BaPdZn3 (Cmcm) was studied in DFT-r2SCAN, where its formation energy relative to the convex hull equals 82 meV/atom, its cohesive energy E_c equals 2.45 eV/atom, its total DOS at the Fermi energy equals 0.35 per eV per atom, its γ_bare equals 4.20 mJ/(mol K²) and its D_calc equals 6.94 g/cm3.
CaBi2Te4 (R-3m) was studied in r²SCAN+rVV10, where its C_V,m at 50 K equals 100.1 J/(mol K), its C_V,m at 100 K equals 147.0 J/(mol K), its C_V,m at 200 K equals 166.6 J/(mol K), its C_V,m at 298 K equals 170.8 J/(mol K), its C_V,m at 600 K equals 173.6 J/(mol K) and its C_V,m at 1000 K equals 174.3 J/(mol K).
Ca2Sn2Bi3 (C2/m) was studied in r²SCAN+rVV10, where its formation energy relative to the convex hull equals 77 meV/atom, its cohesive energy E_c equals 3.18 eV/atom, its total DOS at the Fermi energy equals 0.24 per eV per atom, its γ_bare equals 3.99 mJ/(mol K²), its D_calc equals 6.94 g/cm3 and its SOC-corrected formation energy equals -0.457 eV/atom.
Within PBEsol+DMFT, Co2Si (P-62m) is found to have a coefficient of the T-linear term in the electronic heat capacity of 20.043 mJ/(mol K²).
MoAs (P-6m2) was studied in PET-OMAD-S (machine-learned potential), where its α_V/3 (300 K) equals 7.631 ppm/K, its mode-averaged Grüneisen parameter at room temperature equals 1.689, its C_p(300 K) equals 46.32 J/(mol K) and its absolute entropy at 298.15 K equals 55.72 J/(mol K).
CuTa2Te4 (Pm) was studied in DFT-r2SCAN, where its formation energy relative to the convex hull equals 49 meV/atom, its cohesive energy E_c equals 4.46 eV/atom, its total DOS at the Fermi energy equals 0.42 per eV per atom, its γ_bare equals 6.86 mJ/(mol K²), its D_calc equals 8.99 g/cm3 and its SOC-corrected formation energy equals -0.333 eV/atom.
Co3AlSi5 (C2/c) was studied in DFT-r2SCAN, where its formation energy relative to the convex hull equals 32 meV/atom, its cohesive energy E_c equals 4.95 eV/atom, its total DOS at the Fermi energy equals 0.43 per eV per atom, its γ_bare equals 9.18 mJ/(mol K²) and its D_calc equals 4.94 g/cm3.
Within DFT-r2SCAN, Ni3Zn2As (R-3m) is found to have a formation energy relative to the convex hull of 108 meV/atom, a cohesive energy E_c of 3.46 eV/atom, a total DOS at the Fermi energy of 0.60 per eV per atom, a γ_bare of 8.52 mJ/(mol K²) and a D_calc of 8.41 g/cm3.
CoPtNi2N (P4/mmm) was studied in PBEsol+DMFT (remark: not the ground state), where its coefficient of the T-linear term in the electronic heat capacity equals 34.315 mJ/(mol K²).
Within DFT-r2SCAN, LaYRh6B4 (Pmmm) is found to have a formation energy relative to the convex hull of 20 meV/atom, a cohesive energy E_c of 6.20 eV/atom, a total DOS at the Fermi energy of 0.41 per eV per atom, a γ_bare of 11.5 mJ/(mol K²) and a D_calc of 9.20 g/cm3.
Cu2MnInS4 (I-42m) was studied in DFT-r2SCAN, where its C_V,m at 50 K equals 55.2 J/(mol K), its C_V,m at 100 K equals 110.4 J/(mol K), its C_V,m at 200 K equals 164.8 J/(mol K), its C_V,m at 298 K equals 182.4 J/(mol K), its C_V,m at 600 K equals 195.2 J/(mol K) and its C_V,m at 1000 K equals 197.6 J/(mol K).
Within DFT-r2SCAN, Ca2Ag4GaAl3 (P-4m2) is found to have a formation energy relative to the convex hull of 86 meV/atom, a cohesive energy E_c of 3.17 eV/atom, a total DOS at the Fermi energy of 0.43 per eV per atom, a γ_bare of 10.2 mJ/(mol K²) and a D_calc of 5.34 g/cm3.
Within r²SCAN+U, CoFeO(PO4) (Pnma) is found to have a vibrational entropy at 50 K of 6.4 J/(mol K), a vibrational entropy at 100 K of 29.6 J/(mol K), a vibrational entropy at 200 K of 84.8 J/(mol K), a vibrational entropy at 298 K of 134.4 J/(mol K), a vibrational entropy at 600 K of 245.6 J/(mol K) and a vibrational entropy at 1000 K of 339.2 J/(mol K).
LiSrHg2F8 (P-1) was studied in DFT-r2SCAN, where its formation energy relative to the convex hull equals 61 meV/atom, its cohesive energy E_c equals 3.30 eV/atom, its total DOS at the Fermi energy equals 0.45 per eV per atom, its γ_bare equals 12.8 mJ/(mol K²), its D_calc equals 6.27 g/cm3 and its SOC-corrected formation energy equals -2.360 eV/atom.
Within DFT-r2SCAN, LaCuGa3 (I4mm) is found to have a C_V,m at 50 K of 44.5 J/(mol K), a C_V,m at 100 K of 89.5 J/(mol K), a C_V,m at 200 K of 114.0 J/(mol K), a C_V,m at 298 K of 119.5 J/(mol K), a C_V,m at 600 K of 123.5 J/(mol K) and a C_V,m at 1000 K of 124.0 J/(mol K).
Within DFT-r2SCAN, HfZrFeRh (F-43m) is found to have a formation energy relative to the convex hull of 79 meV/atom, a cohesive energy E_c of 6.02 eV/atom, a total DOS at the Fermi energy of 0.44 per eV per atom, a γ_bare of 4.12 mJ/(mol K²), a D_calc of 10.54 g/cm3 and a SOC-corrected formation energy of -0.487 eV/atom.